Crystal, Space group, Theory, Remark, Result
monoclinic Al4Ni3, "C2/m, #12", MEAM (force field), doubtful: it relaxed to a cell whose proportions differ from the given one's by over 8%, cell volume 177.7 Å³; number of formula units Z 2
cubic RhV4Nb, "F-43m, #216", PBEsol, -, cell volume (24 atoms) 334.0 Å³; volume per atom 13.92 Å³
CaLa2Cu2O6, I4/mmm, MACE-MPA-0 (machine-learned potential), -, cell volume 287.9 Å³; number of atoms in the cell 22; volume per atom 13.09 Å³
trigonal Mo2AlCsO8, "P-3, #147", r2SCAN, -, cell volume (12 atoms) 212.6 Å³; volume per atom 17.72 Å³
Pr2Pd9Ni12Ge6, Fm-3m, PBE, -, cell volume (Z = 4) 1735 Å³; volume per atom 14.96 Å³
tetragonal ordered Ba0.5Sr0.5ZrO3, "P4/mmm, #123", PBEsol, -, cell volume 143.7 Å³; number of atoms in the cell 10
cubic GaIrTiMg, "F-43m, #216", HSE06, -, cell volume 237.2 Å³; number of formula units Z 4
monoclinic FePS3, "C2/m, #12", revPBE+D3, D3 may have made this false, cell volume (20 atoms) 367.2 Å³; volume per atom 18.36 Å³